At the r2SCAN+rVV10 level, CdIn2GeN4 (I-42m) shows a total magnetic moment of 0.00 μB/formula unit.
According to r2SCAN+rVV10, Sc(OH)2Br (Pcca, orthorhombic) has a total magnetic moment of 0.00 μB per formula unit.
At the DFT (r2SCAN) level, CaLa2RhO6 (R-3, rhombohedral) (remark: another spin order may be lower) shows a total spin moment of 1.0 μB per formula unit.
According to DFT (PBE), Na2BeH4 (Fddd, orthorhombic) has a magnetic moment per formula unit of 0.00 μB.